Simulation summary

theta-Al$_{2}$Cu | HISS | calculated band gap 0.00 eV; vs experiment: band gap 0 eV (Al2Cu type, a metal, no gap)
Rb4AuCl3 in Cmmm | AM05 | calculated band gap 3.54 eV
potassium strontium orthovanadate in Pnma | DFT-HSE06 | calculated band gap 5.52 eV
K2CsOI in P4/mmm | DFT-PBEsol | calculated band gap 0.47 eV